Calculated properties

Zn2NiF6 (C2/m, No. 12) by r2SCAN+U => elastic constant (C46) 4.2 GPa
Na4SnSe4 (P-42_1c, No. 114) by r2SCAN+rVV10 => mean phonon frequency (Na) 148 cm-1, mean phonon frequency (Sn) 147 cm-1, mean phonon frequency (Se) 122 cm-1
Ca3Ac2PuN6 (C2/m) by DFT-r2SCAN => hole mass (at 3° from a) 2.2 m_e, hole mass (along b) 6.2 m_e, hole mass (at 3° from the normal to the ab plane) 14 m_e
monoclinic HfO2, nearest-neighbor Nb_Hf–Ba_Hf pair by DFT-HSE06 (remark: the host may rearrange around Ba_Hf–Nb_Hf(+1)) => metastable transition level above valence band (+1/0) 1.44 eV, metastable transition level below conduction band (+1/0) 4.25 eV
YPt2Zn3 (Immm, No. 71) by DFT-r2SCAN => unscreened plasma energy of free electrons 4.11 eV, least unscreened plasma energy over polarisations 3.37 eV, lowest plasmon 13.01 eV, plasmonic quality −ε1/ε2 at 633 nm 0.53, sunlight absorbed by an opaque piece 34 %, daylight through a 10 nm film 31 %
Ca3Zn4Al2 (C2/m, No. 12) by DFT-r2SCAN => elastic constant (C11) 80.1 GPa, elastic constant (C12) 42.2 GPa, elastic constant (C13) 28.9 GPa, elastic constant (C22) 103 GPa, elastic constant (C23) 27.5 GPa, elastic constant (C33) 85.1 GPa
Mg3RhSn (Cmcm, No. 63), (010) facet by DFT-r2SCAN => work function 3.45 eV
C15H15F2N3O4S (P-1, No. 2) by r2SCAN+rVV10 => field gradient Vzz (S) -20.1 ×10²¹ V/m², field gradient's asymmetry (S) 0.40, quadrupole coupling size (S) 33.8 MHz, highest NQR line (S) 17.3 MHz
Cs5Ta2Nb3O10F10 (I4/m) by DFT-r2SCAN => theoretical band gap 3.23 eV
K2BaO2 (P-3m1, No. 164) by r2SCAN+rVV10 shifted to the HSE06 gap => refractive index at long wavelengths 1.81, electronic permittivity 3.26, refractive index at 589 nm 1.85, birefringence at long wavelengths 0.009, birefringence at 589 nm 0.013, Abbe number 23
LaAlO3 (R-3c, No. 167), migration of the H interstitial, rhombohedral, q = -1 by DFT-r2SCAN => migration barrier (within the (0 0 1) plane) 1.12 eV, upper bound on the migration barrier (in all three dimensions) 1.16 eV
LiTa0.125Nb0.875O3 (R3c, No. 161), random solid solution by DFT-r2SCAN => mean nearest neighbour distances (Nb–O) 2.01 Å, mean nearest neighbour distances (Ta–O) 2.00 Å
LaSc2Br3At6 (Cm, No. 8) by rVV10 (remark: without LO-TO splitting) => top optical phonon 224 cm⁻¹
Ba3LaAgMn2O9 (P321, No. 150), (10-11) facet by DFT-r2SCAN => surface energy 0.99 J/m²
K2Li3GaO4 (P2_1/c, No. 14) by DFT-r2SCAN => elastic constant (C46) 4.1 GPa
Tl2U2SnTe6 (C2/m) by r2SCAN+rVV10 => site moments (U) 2.24 μB
monoclinic Gd2SiO5 by DFT-r2SCAN => energy above hull 0.0 meV/atom, cohesive energy 6.93 eV/atom, density 6.77 g/cm³ [experiment: density 6.71 g/cm³]
ZrSb (Cmcm, No. 63) by DFT-r2SCAN => Curie Weiss temperature 15 K
PrIn2Sn (P4/mmm), (101) surface by DFT-r2SCAN => work function 3.89 eV
Ti4Cu3Ni3 (Cmme, No. 67), superlattice, 2/2 stacking by EAM (force field) (remark: doubtful: it relaxed to a cell whose proportions differ from the given one's by over 8%) => volume 13.9 Å³ per atom
ScNbMnFe (F-43m, No. 216) by DFT-PBEsol => lowest optical phonon at the zone centre (negative if imaginary) 204.9 cm⁻¹
Rh2GeSb (Pmc21) by DFT-r2SCAN => reflectance (450 nm) 49 %, reflectance (550 nm) 54 %, reflectance (633 nm) 51 %, reflectance (650 nm) 51 %
Ta4AuZnC2 (P-6m2, No. 187) by DFT-r2SCAN => electrons per atom (filled shells, C 2p) 3.3, band centre from the Fermi level (filled shells, C 2p) -5.18 eV
Ca2Co2Si2C (C2/m) by DFT-r2SCAN => bulk modulus 92 GPa
CrFeNi2 (P4/mmm) by DFT-r2SCAN => mean Bader charge (Cr) 0.58 e, mean Bader charge (Fe) 0.31 e, mean Bader charge (Ni) -0.45 e
Co7Ir (Fm-3m) by DFT-r2SCAN => states at the Fermi level 0.68 per eV per atom
KMnOsO6 (P312, No. 149) by DFT-r2SCAN => volume 14.5 Å³ per atom
C11H4O3S2 (P2_1, No. 4) by DFT-HSE06 => theoretical band gap 1.78 eV
Sc6Ni5Ir (Cmmm) by DFT-r2SCAN => plasma frequency 5.36 eV, rms Fermi velocity 5.26 ×10⁵ m/s, resistivity times mean free path 9.22 ×10⁻¹⁶ Ω m², lowest plasma frequency 5.24 eV, highest plasma frequency 5.43 eV, resistivity times mean free path along best axis 8.84 ×10⁻¹⁶ Ω m²
Gd2Ti2O7 (C2/m, No. 12), (010) facet, outermost layer Gd, subsurface 2 O, from the bulk band edges by DFT-r2SCAN => surface ionization energy 5.68 eV
Ba3AlF9 (Pnma, No. 62), H_i by DD-RSH-CAM => transition level above valence band (+1/-1) 8.71 eV, transition level below conduction band (+1/-1) 4.03 eV
YNiBi(110) [F-43m] on a ZnSnSb2(110) [I-42d] substrate by r2SCAN+rVV10 => work of separation 1.80 J/m², shortest distance across 2.57 Å, interface dipole -0.599 eV